Calculations on conduction-band electrons in cubic N12 P6 Se1 Zn4 in I$\bar{4}$3m, No. 217 with r2SCAN + SOC yield a Seebeck coefficient at 300 K (doping 1e+18 per cm³) of -462 μV/K, a Seebeck coefficient at 300 K (doping 1e+19 per cm³) of -268 μV/K, a Seebeck coefficient at 300 K (doping 1e+20 per cm³) of -102 μV/K and a Seebeck coefficient at 300 K (doping 1e+21 per cm³) of -49 μV/K. Calculations on monoclinic Ba2 Bi3 Ca2 in C2/m, No. 12 with r2SCAN+rVV10 shifted to the HSE06 gap yield a computed onset above band gap of 0.26 eV, an onset of direct absorption at 10 per μm of 1.67 eV, a direct absorption at 589 nm of 16 per μm and an efficiency of an ideal solar cell 0.5 μm thick by direct absorption of 23.1 %.